At the r2SCAN+U level, K2Cu3(SeO3)4 (P-1) shows a net spin moment of 0.00 Bohr magnetons per atom.

At the DFT-r2SCAN level, Mn3NiP4 (Pm) shows a logarithmic derivative of the magnetic moment with respect to volume of 2.95 and a bulk modulus under hydrostatic loading of 113 GPa.